First-principles data

r2SCAN+rVV10 shifted to the HSE06 gap run on RbGeCl2F (P21/m) finished: refractive index at 589 nm for light polarized along a = 1.59, refractive index at 589 nm normal to the ab plane = 1.74, refractive index n along [010] at λ = 589 nm = 1.76
HSE06 run on Mn4ZnO5 (I-4) finished: mean atomic volume = 13 Å³/atom
r2SCAN run on Pd4ZrSb (Cmmm) finished: N(EF) including spin-orbit coupling = 0.37 per eV per atom
r2SCAN shifted to the HSE06 gap run on Np2La2O7 (Fd-3m) finished: 589 nm absorption coefficient due to k-conserving transitions = 0.00 per μm, photovoltaic efficiency limit of a 0.5 μm film from direct optical transitions = 8.6 %
r2SCAN run on ZnBaGe (P63/mmc) finished: elastic stiffness C11 = 100 GPa, elastic stiffness C12 = 23.5 GPa, elastic stiffness C13 = 21.1 GPa, elastic stiffness C33 = 79.4 GPa, elastic stiffness C44 = 27.2 GPa
r2SCAN run on NbGaPb2O6 (I4/m) (remark: doubtful) finished: electron effective mass m* = 0.70 m_e
r2SCAN run on NiNb2P (P21/m) finished: ωp = 3.37 eV, RMS Fermi velocity = 3.46 ×10⁵ m/s, ρλ = 15.7 ×10⁻¹⁶ Ω m², minimum plasma frequency = 2.79 eV, largest principal plasma frequency = 3.92 eV, ρλ along the most favorable axis = 11.5 ×10⁻¹⁶ Ω m²
r2SCAN run on GaNiV (P63/mmc) finished: K0 = 157 GPa
r2SCAN+rVV10 run on NaH2SeI (Pmma) finished: distance to the convex hull = 35 meV per atom, E_coh per atom = 2.55 eV atom⁻¹, volumetric mass density = 3.11 g/cm³, energy of formation including the spin-orbit interaction = -0.555 eV atom⁻¹
r2SCAN run on Ce5Li5Si4N12 (P-4b2) finished: enthalpy of formation = -1.4 eV atom⁻¹
r2SCAN run on Pu2RbO7 (Imma) finished: distance to the convex hull = 118 meV per atom, E_coh per atom = 5.12 eV atom⁻¹, volumetric mass density = 6.71 g/cm³, energy of formation including the spin-orbit interaction = -2.484 eV atom⁻¹
PBEsol run on ScKTe2 (P63/mmc) finished: harmonic average of the effective mass of holes over crystal directions = 0.296 m_e, Voigt–Reuss–Hill shear modulus = 19.26 GPa, aggregate Young's modulus Y (VRH) = 48.32 GPa, C11 = 58.61 GPa, C12 = 21.18 GPa
r2SCAN+rVV10 run on C10H4O4Pb (101) surface (P-1), O termination above O and C, from the bulk band edges finished: surface ionisation energy = 6.9 eV
r2SCAN+U run on Mn2AcBa3O8 (Amm2) finished: N(EF) including spin-orbit coupling = 0.04 per eV per atom
r2SCAN run on Ru6WTi5 (Immm) finished: average DOS within approximately ±0.4 eV of the Fermi level = 0.685 states/eV per atom
r2SCAN run on Sn3InPd (C2/m) finished: Pd 4d PDOS at EF (states/eV/Pd atom) = 0.13, In 5s PDOS at EF (states/eV/In atom) = 0.076, In 5p PDOS at EF (states/eV/In atom) = 0.17, Sn 5s PDOS at EF (states/eV/Sn atom) = 0.078, Sn 5p PDOS at EF (states/eV/Sn atom) = 0.27